technetium tetraiodide (space group No. 13) | hybrid DFT (HSE06) | calculated minimum direct band gap 1.45 eV
Cu2MnPaO6 (space group No. 1) | hybrid DFT (HSE06) | calculated minimum direct band gap 3.06 eV | calculated electronic band gap E_g with SOC included 2.94 eV
Cs3Ce2US6 (space group No. 12) | hybrid DFT (HSE06) | calculated minimum direct band gap 0.88 eV
auerbakhite (Tl2MnAs2S5) | DFT (r2SCAN) | calculated minimum direct band gap 1.71 eV | calculated electronic band gap E_g with SOC included 1.50 eV
Ba4SnF10 (space group No. 87) | DFT (r2SCAN) | calculated minimum direct band gap 5.25 eV | calculated electronic band gap E_g with SOC included 5.03 eV
Sr2Ca2Bi2O (space group No. 139) | hybrid DFT (HSE06) | calculated minimum direct band gap 1.46 eV | calculated electronic band gap E_g with SOC included 0.75 eV | calculated E_g^dir (with SOC) 0.89 eV
spinel CdSc2S4 | DFT (r2SCAN) | calculated minimum direct band gap 1.36 eV; vs experiment: band gap 2.3 eV (spinel)
C20H24N2O6 (space group No. 2) | hybrid DFT (HSE06) | calculated minimum direct band gap 2.95 eV | calculated electronic band gap E_g with SOC included 2.86 eV